First-principles data

- MnCr2Te4 (P-1): r2SCAN meta-GGA cell volume V (7 atoms) 178.7 Å³
- CdHf5 (P-62m): DFT (PBEsol) cell volume V 126.9 Å³, number of atoms in the cell 6
- cubic Y<sub>12</sub>Ni<sub>6</sub>Pb (Im-3, #204): DFT (PBEsol) cell volume V (Z = 2) 889.6 Å³
- cubic Laves phase NbCo<sub>2</sub>: PET-OMat-S (machine-learned potential) cell volume V 303.5 Å³, number of atoms in the cell 24, volume per atom 12.65 Å³
- trigonal Mo<sub>6</sub>N (P-31m, #162): HSE12s cell volume V (7 atoms) 97.81 Å³
- TiTaZn (I4mm): r2SCAN meta-GGA cell volume V 98.16 Å³, number of atoms in the cell 6
- triclinic ScAsO<sub>4</sub>·H<sub>2</sub>O (P-1, #2): r2SCAN meta-GGA cell volume V 202.0 Å³, number of formula units Z 2
- tetragonal Al<sub>2</sub>NbRu<sub>3</sub> (P4/mmm, #123): DFT (PBEsol) cell volume V (6 atoms) 84.16 Å³
- cubic CuInGa<sub>4</sub>O<sub>8</sub> (F-43m, #216): MACE-MPA-0 (machine-learned potential) cell volume V (56 atoms) 634.3 Å³
- CdCN2 (C2/m): DFT (PBEsol) cell volume V 104.9 Å³, number of formula units Z 2, volume per atom 13.11 Å³
- Mo2SeTe3 (P21/m): DFT-LDA cell volume V 283.9 Å³, number of formula units Z 2
- tetragonal SrCaCo<sub>4</sub>N<sub>4</sub> (I422, #97): DFT (PBEsol) cell volume V 283.6 Å³, number of formula units Z 2